cubic Pt4IrU (space group F-43m) was studied in r2SCAN, where its interband ε2 (0.5 eV) equals 94, its interband ε2 (0.75 eV) equals 79, its interband ε2 (1 eV) equals 78, its interband ε2 (1.25 eV) equals 58, its interband ε2 (1.5 eV) equals 43 and its interband ε2 (2 eV) equals 32.

rhombohedral RuV2C (space group R-3m) was studied in r2SCAN, where its interband ε2 (0.5 eV) equals 82, its interband ε2 (0.75 eV) equals 52, its interband ε2 (1 eV) equals 40, its interband ε2 (1.25 eV) equals 57, its interband ε2 (1.5 eV) equals 52 and its interband ε2 (2 eV) equals 28.

Within r2SCAN+rVV10, BaRhSb2 (space group Cmcm) is found to have an interband ε2 (0.5 eV) of 44, an interband ε2 (0.75 eV) of 33, an interband ε2 (1 eV) of 20, an interband ε2 (1.25 eV) of 16, an interband ε2 (1.5 eV) of 14 and an interband ε2 (2 eV) of 14.

Within r2SCAN, trigonal AuAgF (space group P3m1) is found to have an interband ε2 (0.5 eV) of 0.00, an interband ε2 (0.75 eV) of 0.00, an interband ε2 (1 eV) of 0.00, an interband ε2 (1.25 eV) of 0.03, an interband ε2 (1.5 eV) of 1.4 and an interband ε2 (2 eV) of 6.0.

Within r2SCAN, tetragonal Al4ZnPd2 (space group P4/mmm) is found to have an interband ε2 (0.5 eV) of 50, an interband ε2 (0.75 eV) of 20, an interband ε2 (1 eV) of 18, an interband ε2 (1.25 eV) of 16, an interband ε2 (1.5 eV) of 13 and an interband ε2 (2 eV) of 16.

hexagonal MgZr4C2Bi (space group P-6m2) was studied in r2SCAN, where its interband ε2 (3 eV) equals 10 and its interband ε2 (5 eV) equals 11.

Within r2SCAN, monoclinic Ta6S is found to have an interband ε2 (0.5 eV) of 79, an interband ε2 (0.75 eV) of 54, an interband ε2 (1 eV) of 42, an interband ε2 (1.25 eV) of 36, an interband ε2 (1.5 eV) of 31 and an interband ε2 (2 eV) of 27.

Within r2SCAN, cubic GaCoV6 (space group Pm-3) is found to have an interband ε2 (3 eV) of 17 and an interband ε2 (5 eV) of 11.